Q: What does r2SCAN meta-GGA give for Sb8Se3 (R-3m)?
A: The cell volume (hexagonal axes) is 1001 Å³ and the number of formula units Z is 3.

Task: estimate the optB86b-vdW result for ZrTaNb6 (Amm2).
Answer: unit-cell volume (Z = 2) 292.2 Å³

Task: estimate the r2SCAN+D3(BJ) result for Ti2ZrSnS8 (Cm).
Answer: cell volume V (Z = 2) 511.9 Å³

Task: estimate the r2SCAN meta-GGA result for AlSBr (P213).
Answer: cell volume 1341 Å³ and number of formula units Z 16

Task: estimate the WC result for TiCd (P4/nmm).
Answer: cell volume 72.21 Å³ and number of formula units Z 2

Task: estimate the r2SCAN+rVV10 result for Ru5Rh7 (Amm2).
Answer: volume of the conventional unit cell (24 atoms) 324.0 Å³ and volume per atom 13.50 Å³

Q: What does MACE-MPA-0 (machine-learned potential) give for NaLaZr2O6 (Amm2)?
A: The unit-cell volume is 292.0 Å³ and the number of formula units Z is 2.

Q: What does DFT (PBEsol) give for AlAs?
A: The conventional cell volume (8 atoms) is 183.4 Å³.

Q: What does r2SCAN+D3(BJ) give for Bi5AsSe4Te5 (P3m1)?
A: The unit cell volume is 464.7 Å³ and the number of formula units Z is 1.

Task: estimate the MACE-MPA-0 (machine-learned potential) result for RhCo2Ni9 (P4/mmm).
Answer: unit cell volume 135.5 Å³, number of atoms in the cell 12 and volume per atom 11.29 Å³

Task: estimate the r2SCAN meta-GGA result for Ba2GaSbO6 (Fm-3m).
Answer: unit cell volume (40 atoms) 523.6 Å³

Task: estimate the DFT (PBE) result for La3Ge2N3O4 (I-4m2).
Answer: cell volume V (24 atoms) 311.5 Å³ and volume per atom 12.98 Å³

Q: What does RPBE give for α-SbO2?
A: The unit-cell volume (24 atoms) is 338.9 Å³.

Task: estimate the r2SCAN+U+rVV10 result for K3NiMn2O6 (C2/m).
Answer: volume of the conventional unit cell 297.8 Å³ and number of atoms in the cell 24

Q: What does DFT-LDA give for NbVS2Se2 (P-3m1) (remark: doubtful)?
A: The cell volume V (6 atoms) is 107.4 Å³.

Q: What does r2SCAN+rVV10 give for Sn3SiO5 (C2)?
A: The conventional cell volume is 2261 Å³ and the number of atoms in the cell is 144.

Q: What does r2SCAN meta-GGA give for ScTa4C5 (R-3m)?
A: The unit-cell volume (hexagonal axes) is 339.9 Å³ and the number of formula units Z is 3.

Q: What does PBE+D3(BJ) give for PtS2 (P-3m1)?
A: The volume of the conventional unit cell (3 atoms) is 51.61 Å³.

Task: estimate the MACE-MPA-0 (machine-learned potential) result for LaBiFeAlO6 (R3) (remark: not the ground state).
Answer: unit cell volume (hexagonal axes) 360.4 Å³, number of atoms in the cell 30 and volume per atom 12.01 Å³

Q: What does optB88-vdW give for TaPtS4 (P2/m)?
A: The volume of the conventional unit cell (6 atoms) is 121.6 Å³.

Q: What does DFT-LDA give for Be6TeSe5 (Cm)?
A: The cell volume V (Z = 2) is 415.8 Å³ and the volume per atom is 17.32 Å³.

Task: estimate the r2SCAN+rVV10 result for LaIr2B2 (Fddd).
Answer: unit cell volume 608.4 Å³ and number of formula units Z 8

Task: estimate the r2SCAN meta-GGA result for LiV3O4 (R-3m).
Answer: cell volume V (hexagonal axes, 24 atoms) 225.4 Å³

Q: What does DFT-LDA give for HfTi2Zn3 (P4/mmm)?
A: The volume of the unit cell is 90.69 Å³ and the number of formula units Z is 1.